{"compound": "Ti2Rh3(001) surface", "space_group": "I4/mmm", "system": "film thickness 14.9 Å", "method": "HSE12", "D(E) averaged from about 0.2 eV below to about 0.2 eV above E_F [states/eV per atom]": 0.374}